First-principles data

compound, space group, method, remark, result
trigonal BaAg2MgV2O8, "P-3, no. 147", r2SCAN meta-GGA, -, density ρ 5.32 g cm⁻³; energy relative to competing phases -9 meV per atom; cohesive energy 5.32 eV per atom
CaTiO3, R3c, r2SCAN meta-GGA, without LO-TO splitting, highest-frequency Γ mode without LO–TO splitting 831 cm⁻¹